First-principles data

According to r2SCAN+rVV10, rhombohedral LiAcNI (space group #160) has a field gradient Vzz (Li) of -0.37 ×10²¹ V/m², a field gradient's asymmetry (Li) of 0.00, a quadrupole coupling size (Li) of 0.355 MHz, a highest NQR line (Li) of 0.177 MHz, a field gradient Vzz (Ac) of 39.0 ×10²¹ V/m² and a field gradient's asymmetry (Ac) of 0.00.